1. Pt-Cu-In compound PtCu₅In₄ (#156): GAM (remark: doubtful: it includes the strain energy of another functional's geometry) ΔH_f 0.24 eV per atom
2. C₅H₈NO₃PTe (#14): DFT-LDA (remark: doubtful: it includes the strain energy of another functional's geometry) ΔH_f -0.60 eV per atom
3. CdInO(BO₃) (#62): r2SCAN meta-GGA ΔH_f -1.99 eV per atom
4. Ti₂Ni₂SnSb (titanium nickel tin antimonide) (#122): r2SCAN meta-GGA ΔH_f -0.58 eV per atom
5. Sr₂Sc₂O₅ (strontium scandium oxide) (#12): r2SCAN meta-GGA ΔH_f -3.41 eV per atom
6. Pd₂Ge₃ (palladium germanide) (#62): r²SCAN+rVV10 ΔH_f -0.27 eV per atom
7. Zr-V-Co-Cu compound Zr₂VCo₂Cu (#1): HSE06 hybrid DFT (remark: doubtful: it includes the strain energy of another functional's geometry) ΔH_f 0.06 eV per atom
8. C14 HfAl2 (P63/mmc): r2SCAN meta-GGA ΔH_f -0.52 eV per atom
9. C₁₈H₃BF₁₂ (#41): r²SCAN+rVV10 ΔH_f -0.66 eV per atom
10. Hf-Nb-Zn compound HfNb₃Zn₈ (#156): r2SCAN meta-GGA ΔH_f -0.23 eV per atom
11. Zr-Sn compound ZrSn (#63): DFT-LDA (remark: doubtful: it includes the strain energy of another functional's geometry) ΔH_f -0.53 eV per atom
12. D023-ZrGa₃ (#139): DFT-LDA ΔH_f -0.56 eV per atom
13. leningradite (PbCu₃V₂O₈Cl₂): r²SCAN+U ΔH_f -1.60 eV per atom
14. TlLa(SO₃)₂ (#15): r2SCAN meta-GGA ΔH_f -1.96 eV per atom
15. Zn₃SeS₂ (#9): r2SCAN meta-GGA ΔH_f -0.93 eV per atom
16. DyTm₂N₃ (dysprosium thulium nitride) (#164): r2SCAN meta-GGA ΔH_f -2.08 eV per atom